Computed values

In2GaAs3 (space group I-4m2) by HSE06 + SOC -> intrinsic S at T = 300 K (DOS scattering model) -817 μV/K, intrinsic S at T = 600 K (DOS scattering model) -391 μV/K, intrinsic S at T = 900 K (DOS scattering model) -248 μV/K
Al2SiSe (space group I-42d) by HSE06 + SOC -> intrinsic S at T = 900 K (DOS scattering model) -899 μV/K
Sr4BiNTe (space group I4mm) by HSE06 + SOC -> intrinsic S at T = 600 K (DOS scattering model) -319 μV/K, intrinsic S at T = 900 K (DOS scattering model) -264 μV/K
MgHg2Te3 (space group Cmc21) by HSE06 + SOC -> intrinsic S at T = 600 K (DOS scattering model) -697 μV/K, intrinsic S at T = 900 K (DOS scattering model) -462 μV/K
CuAuS4 (space group P2/c) by HSE06 + SOC -> intrinsic S at T = 600 K (DOS scattering model) 115 μV/K, intrinsic S at T = 900 K (DOS scattering model) 160 μV/K
chalcopyrite CdGeAs2 by r2SCAN + SOC (remark: The undoped crystal's own electrons and holes change the coefficient by 10 μV/K or more up to 10¹⁹ per cm³ at 600 K and up to 10¹⁹ at 900 K, and the second set's often at heavier doping and lower temperature too. Those values, of which some even have their sign reversed, hang on the gap, and on giving electrons and holes the same relaxation time. r2SCAN usually makes a gap too narrow. HSE06 gives these bands a gap of 0.52 eV) -> intrinsic S at T = 300 K (DOS scattering model) -223 μV/K, intrinsic S at T = 600 K (DOS scattering model) -109 μV/K, intrinsic S at T = 900 K (DOS scattering model) -74 μV/K
MgSb2Te4 (space group R-3m) by HSE06 + SOC -> intrinsic S at T = 300 K (DOS scattering model) -529 μV/K, intrinsic S at T = 600 K (DOS scattering model) -263 μV/K, intrinsic S at T = 900 K (DOS scattering model) -152 μV/K
Sr3Ge2N2 (space group P21/m) by HSE06 + SOC -> intrinsic S at T = 300 K (DOS scattering model) -5 μV/K, intrinsic S at T = 600 K (DOS scattering model) -11 μV/K, intrinsic S at T = 900 K (DOS scattering model) -17 μV/K
CdIn4As4Se (space group R3m) by HSE06 + SOC -> intrinsic S at T = 300 K (DOS scattering model) -569 μV/K, intrinsic S at T = 600 K (DOS scattering model) -274 μV/K, intrinsic S at T = 900 K (DOS scattering model) -180 μV/K
SrB2C2 (space group I4/mcm) by r2SCAN + SOC (remark: The undoped crystal's own electrons and holes change the coefficient by 10 μV/K or more up to 10¹⁸ per cm³ at 600 K and up to 10¹⁹ at 900 K, and the second set's often at heavier doping and lower temperature too. Those values hang on the gap, and on giving electrons and holes the same relaxation time. r2SCAN usually makes a gap too narrow. HSE06 gives these bands a gap of 0.85 eV) -> intrinsic S at T = 300 K (DOS scattering model) -63 μV/K, intrinsic S at T = 600 K (DOS scattering model) -184 μV/K, intrinsic S at T = 900 K (DOS scattering model) -215 μV/K
BeP2 (space group P41212) by r2SCAN + SOC -> intrinsic S at T = 900 K (DOS scattering model) -167 μV/K
BaLaAgTe2S (space group Cmcm) by HSE06 + SOC -> intrinsic S at T = 900 K (DOS scattering model) -496 μV/K
Ba2Sb2O2Se3 (space group C2/m) by r2SCAN + SOC (remark: The undoped crystal's own electrons and holes change the coefficient by 10 μV/K or more up to 10¹⁸ per cm³ at 900 K, and the second set's often at heavier doping and lower temperature too. Those values hang on the gap, and on giving electrons and holes the same relaxation time. r2SCAN usually makes a gap too narrow. HSE06 gives these bands a gap of 1.39 eV) -> intrinsic S at T = 600 K (DOS scattering model) 346 μV/K, intrinsic S at T = 900 K (DOS scattering model) 109 μV/K
AgAsS (space group Pnma) by HSE06 + SOC -> intrinsic S at T = 300 K (DOS scattering model) 380 μV/K, intrinsic S at T = 600 K (DOS scattering model) 204 μV/K, intrinsic S at T = 900 K (DOS scattering model) 116 μV/K
mixed-valence perovskite CsAuI3 by r2SCAN + SOC (remark: The undoped crystal's own electrons and holes change the coefficient by 10 μV/K or more up to 10¹⁹ per cm³ at 600 K and up to 10¹⁹ at 900 K, and the second set's often at heavier doping and lower temperature too. Those values, of which some even have their sign reversed, hang on the gap, and on giving electrons and holes the same relaxation time. r2SCAN usually makes a gap too narrow. HSE06 gives these bands a gap of 0.73 eV) -> intrinsic S at T = 300 K (DOS scattering model) -13 μV/K, intrinsic S at T = 600 K (DOS scattering model) -108 μV/K, intrinsic S at T = 900 K (DOS scattering model) -124 μV/K
stannite Ag2CdSnSe4 by r2SCAN + SOC (remark: The undoped crystal's own electrons and holes change the coefficient by 10 μV/K or more up to 10¹⁸ per cm³ at 300 K, up to 10¹⁹ at 600 K and up to 10²⁰ at 900 K, and the second set's often at heavier doping and lower temperature too. Those values, of which some even have their sign reversed, hang on the gap, and on giving electrons and holes the same relaxation time. r2SCAN usually makes a gap too narrow. HSE06 gives these bands a gap of 0.65 eV) -> intrinsic S at T = 300 K (DOS scattering model) -188 μV/K, intrinsic S at T = 600 K (DOS scattering model) -94 μV/K, intrinsic S at T = 900 K (DOS scattering model) -67 μV/K
ZnSiAsP (space group Cc) by HSE06 + SOC -> intrinsic S at T = 900 K (DOS scattering model) -184 μV/K
stannite Cu2CdSnS4 by HSE06 + SOC -> intrinsic S at T = 600 K (DOS scattering model) -896 μV/K, intrinsic S at T = 900 K (DOS scattering model) -591 μV/K
PtTi3S8 (space group R-3m) by r2SCAN + SOC (remark: The undoped crystal's own electrons and holes change the coefficient by 10 μV/K or more up to 10¹⁹ per cm³ at 600 K and up to 10²⁰ at 900 K, and the second set's often at heavier doping and lower temperature too. Those values hang on the gap, and on giving electrons and holes the same relaxation time. r2SCAN usually makes a gap too narrow. HSE06 gives these bands a gap of 0.74 eV) -> intrinsic S at T = 300 K (DOS scattering model) 234 μV/K, intrinsic S at T = 600 K (DOS scattering model) 155 μV/K, intrinsic S at T = 900 K (DOS scattering model) 123 μV/K
Ba3CaGe2 (space group Ibam) by HSE06 + SOC -> intrinsic S at T = 300 K (DOS scattering model) -364 μV/K, intrinsic S at T = 600 K (DOS scattering model) -236 μV/K, intrinsic S at T = 900 K (DOS scattering model) -175 μV/K
half-Heusler TbNiSb by r2SCAN + SOC (remark: The undoped crystal's own electrons and holes change the coefficient by 10 μV/K or more up to 10¹⁹ per cm³ at 600 K and up to 10²⁰ at 900 K, and the second set's often at heavier doping and lower temperature too. Those values hang on the gap, and on giving electrons and holes the same relaxation time. In the DFT code and without spin-orbit coupling, HSE06 gives these bands a gap of 0.47 eV) -> intrinsic S at T = 300 K (DOS scattering model) 591 μV/K, intrinsic S at T = 600 K (DOS scattering model) 284 μV/K, intrinsic S at T = 900 K (DOS scattering model) 172 μV/K
Sr5Bi2O2 (space group P4/mmm) by HSE06 + SOC -> intrinsic S at T = 300 K (DOS scattering model) 381 μV/K, intrinsic S at T = 600 K (DOS scattering model) 112 μV/K, intrinsic S at T = 900 K (DOS scattering model) 18 μV/K
Sr4ZrN4 (space group P-1) by r2SCAN + SOC (remark: The undoped crystal's own electrons and holes change the coefficient by 10 μV/K or more up to 10¹⁸ per cm³ at 900 K, and the second set's often at heavier doping and lower temperature too. Those values hang on the gap, and on giving electrons and holes the same relaxation time. r2SCAN usually makes a gap too narrow. HSE06 gives these bands a gap of 1.76 eV) -> intrinsic S at T = 900 K (DOS scattering model) -708 μV/K
BaAgBiSe3 (space group P21/m) by r2SCAN + SOC (remark: The undoped crystal's own electrons and holes change the coefficient by 10 μV/K or more up to 10¹⁸ per cm³ at 600 K and up to 10¹⁹ at 900 K, and the second set's often at heavier doping and lower temperature too. Those values, of which some even have their sign reversed, hang on the gap, and on giving electrons and holes the same relaxation time. r2SCAN usually makes a gap too narrow. HSE06 gives these bands a gap of 1.00 eV) -> intrinsic S at T = 600 K (DOS scattering model) -536 μV/K, intrinsic S at T = 900 K (DOS scattering model) -364 μV/K